Simulation summary

hexagonal ZrF2 [P6_3/mmc, No. 194]
functional: HSE06+D3
frequency of the highest-intensity Raman-active mode at the HSE06 level: 456 cm⁻¹
Raman scattering efficiency of the strongest peak above 50 cm⁻¹ (HSE06): 1962.4 10⁻⁹ per cm and steradian
HSE06-calculated total Raman efficiency S_tot for shifts above 50 cm⁻¹ without LO lines: 2043.2 10⁻⁹ per cm and steradian
area of the dominant Raman line normalised to that of the whole spectrum, from the HSE06 hybrid functional: 96 %
highest Γ-point phonon frequency without LO–TO splitting (HSE06): 548 cm⁻¹